Computed values

When zinc silicate (Zn₂SiO₄) (space group Pmn2₁, no. 31) is calculated with r2SCAN, the hydrostatic charge constant (d_h) is 1.2 pC/N, the minimum principal strain per unit electric field along the polar axis is -5.1 pC/N, the highest piezoelectric charge constant in shear is 11.4 pC/N and the max. thickness-shear k² is 9.3 %.